According to r2SCAN, Sc2ZrCu4Si4 [Immm] has a scandium 3d density of states at the Fermi energy per eV per scandium atom of 0.47, a zirconium 4d density of states at the Fermi energy per eV per zirconium atom of 0.88, a copper 3d density of states at the Fermi energy per eV per copper atom of 0.080 and a silicon 3p density of states at the Fermi energy per eV per silicon atom of 0.15. At the r2SCAN level, RhIn<sub>3</sub> [Pnma] shows a rhodium 4d density of states at the Fermi energy per eV per rhodium atom of 0.45, an indium 5s density of states at the Fermi energy per eV per indium atom of 0.069 and an indium 5p density of states at the Fermi energy per eV per indium atom of 0.29. At the r2SCAN level, V<sub>5</sub>CrGe<sub>2</sub> [P-4m2] shows a vanadium 3d density of states at the Fermi energy per eV per vanadium atom of 1.18, a chromium 3d density of states at the Fermi energy per eV per chromium atom of 1.10, a germanium 4s density of states at the Fermi energy per eV per germanium atom of 0.010 and a germanium 4p density of states at the Fermi energy per eV per germanium atom of 0.12. According to r2SCAN, Tm<sub>3</sub>Pt [Pnma] has a thulium 5d density of states at the Fermi energy per eV per thulium atom of 0.98 and a platinum 5d density of states at the Fermi energy per eV per platinum atom of 0.15. At the r2SCAN level, Ti<sub>4</sub>MnPd<sub>3</sub> [P4/mmm] shows a titanium 3d density of states at the Fermi energy per eV per titanium atom of 0.98, a manganese 3d density of states at the Fermi energy per eV per manganese atom of 0.23 and a palladium 4d density of states at the Fermi energy per eV per palladium atom of 0.28. According to r2SCAN, La<sub>2</sub>NiSn<sub>3</sub> [Pmm2] has a lanthanum 5d density of states at the Fermi energy per eV per lanthanum atom of 0.75, a lanthanum 4f density of states at the Fermi energy per eV per lanthanum atom of 0.054, a nickel 3d density of states at the Fermi energy per eV per nickel atom of 0.33, a tin 5s density of states at the Fermi energy per eV per tin atom of 0.014 and a tin 5p density of states at the Fermi energy per eV per tin atom of 0.14. According to r2SCAN, Sc6In2O [Fm-3m] has a scandium 3d density of states at the Fermi energy per eV per scandium atom of 0.97, an indium 5s density of states at the Fermi energy per eV per indium atom of 0.003, an indium 5p density of states at the Fermi energy per eV per indium atom of 0.099 and an oxygen 2p density of states at the Fermi energy per eV per oxygen atom of 0.064. According to r2SCAN, Y<sub>16</sub>Mg<sub>3</sub>Ni<sub>4</sub>Al [R3m] has an yttrium 4d density of states at the Fermi energy per eV per yttrium atom of 1.10, a nickel 3d density of states at the Fermi energy per eV per nickel atom of 0.33 and an aluminum 3p density of states at the Fermi energy per eV per aluminum atom of 0.59. At the r2SCAN level, Ca<sub>2</sub>Pd<sub>3</sub>Ge<sub>2</sub> [Pmma] shows a calcium 3d density of states at the Fermi energy per eV per calcium atom of 0.25, a palladium 4d density of states at the Fermi energy per eV per palladium atom of 0.28, a germanium 4s density of states at the Fermi energy per eV per germanium atom of 0.024 and a germanium 4p density of states at the Fermi energy per eV per germanium atom of 0.58. At the r2SCAN level, MgZnGa2 [Cmcm] shows a zinc 3d density of states at the Fermi energy per eV per zinc atom of 0.012, a gallium 4s density of states at the Fermi energy per eV per gallium atom of 0.092 and a gallium 4p density of states at the Fermi energy per eV per gallium atom of 0.30. According to r2SCAN, WAl<sub>4</sub> [Cm] has a tungsten 5d density of states at the Fermi energy per eV per tungsten atom of 0.93 and an aluminum 3p density of states at the Fermi energy per eV per aluminum atom of 0.13. According to r2SCAN, α-zirconium has a zirconium 4d density of states at the Fermi energy per eV per zirconium atom of 0.68. At the r2SCAN level, γ-molybdenum monocarbide [P-6m2] shows a molybdenum 4d density of states at the Fermi energy per eV per molybdenum atom of 0.28 and a carbon 2p density of states at the Fermi energy per eV per carbon atom of 0.078. According to r2SCAN, La<sub>2</sub>RhPt<sub>3</sub>Sb<sub>4</sub> [P-4m2] has a lanthanum 5d density of states at the Fermi energy per eV per lanthanum atom of 0.45, a lanthanum 4f density of states at the Fermi energy per eV per lanthanum atom of 0.080, a rhodium 4d density of states at the Fermi energy per eV per rhodium atom of 0.74, a platinum 5d density of states at the Fermi energy per eV per platinum atom of 0.22, an antimony 5s density of states at the Fermi energy per eV per antimony atom of 0.046 and an antimony 5p density of states at the Fermi energy per eV per antimony atom of 0.26. According to r2SCAN, BaPt<sub>2</sub>Ge [Pmmn] has a barium 5d density of states at the Fermi energy per eV per barium atom of 0.34, a platinum 5d density of states at the Fermi energy per eV per platinum atom of 0.20, a germanium 4s density of states at the Fermi energy per eV per germanium atom of 0.047 and a germanium 4p density of states at the Fermi energy per eV per germanium atom of 0.27. According to r2SCAN, Ba2ScRhO6 [Fm-3m] has a barium 5d density of states at the Fermi energy per eV per barium atom of 0.056, a scandium 3d density of states at the Fermi energy per eV per scandium atom of 0.077, a rhodium 4d density of states at the Fermi energy per eV per rhodium atom of 1.52 and an oxygen 2p density of states at the Fermi energy per eV per oxygen atom of 0.23. At the r2SCAN level, ordered Sr<sub>0.5</sub>Ca<sub>0.5</sub>Pd [P4/mmm] shows a strontium 4d density of states at the Fermi energy per eV per strontium atom of 0.38, a calcium 3d density of states at the Fermi energy per eV per calcium atom of 0.24 and a palladium 4d density of states at the Fermi energy per eV per palladium atom of 0.15. At the r2SCAN level, Ag3Au4Al2 [C2/m] shows a silver 4d density of states at the Fermi energy per eV per silver atom of 0.038, a gold 5d density of states at the Fermi energy per eV per gold atom of 0.063 and an aluminum 3p density of states at the Fermi energy per eV per aluminum atom of 0.33. At the r2SCAN level, Sr<sub>2</sub>Rh<sub>2</sub>Si [C2/c] shows a strontium 4d density of states at the Fermi energy per eV per strontium atom of 0.32, a rhodium 4d density of states at the Fermi energy per eV per rhodium atom of 0.44 and a silicon 3p density of states at the Fermi energy per eV per silicon atom of 0.64. At the r2SCAN level, Sr3Cu2FeO9 [P-3m1] shows a strontium 4d density of states at the Fermi energy per eV per strontium atom of 0.033, a copper 3d density of states at the Fermi energy per eV per copper atom of 0.17, an iron 3d density of states at the Fermi energy per eV per iron atom of 0.031 and an oxygen 2p density of states at the Fermi energy per eV per oxygen atom of 0.67. According to r²SCAN+rVV10, BaInSe<sub>2</sub> [P2<sub>1</sub>/c] has a barium 5d density of states at the Fermi energy per eV per barium atom of 0.032, an indium 5s density of states at the Fermi energy per eV per indium atom of 0.18, an indium 5p density of states at the Fermi energy per eV per indium atom of 0.068 and a selenium 4p density of states at the Fermi energy per eV per selenium atom of 0.083. According to r2SCAN, YZr [Pmmn] has an yttrium 4d density of states at the Fermi energy per eV per yttrium atom of 1.15 and a zirconium 4d density of states at the Fermi energy per eV per zirconium atom of 0.78. According to r²SCAN+rVV10, PdRhTe<sub>4</sub> [P2/m] has a palladium 4d density of states at the Fermi energy per eV per palladium atom of 0.15, a rhodium 4d density of states at the Fermi energy per eV per rhodium atom of 0.21, a tellurium 5s density of states at the Fermi energy per eV per tellurium atom of 0.016 and a tellurium 5p density of states at the Fermi energy per eV per tellurium atom of 0.36. At the r2SCAN level, Y<sub>2</sub>CoSn<sub>3</sub> [Cm] shows an yttrium 4d density of states at the Fermi energy per eV per yttrium atom of 0.59, a cobalt 3d density of states at the Fermi energy per eV per cobalt atom of 0.84, a tin 5s density of states at the Fermi energy per eV per tin atom of 0.032 and a tin 5p density of states at the Fermi energy per eV per tin atom of 0.24.